Calculated properties

[r2SCAN meta-GGA] tetragonal Ba2Gd7Sb5Te4 (No. 139): magnetic moment per formula unit = 0.00 μB
[DFT (PBEsol)] antiperovskite Cr3GaN: magnetic moment = 0.00 μB/formula unit
[r2SCAN meta-GGA] Al4Si3O12 (Pnma): magnetic moment = 0.00 μB per formula unit
[r²SCAN+rVV10] LiBaP (P63/mmc): magnetic moment = 0.00 μB/formula unit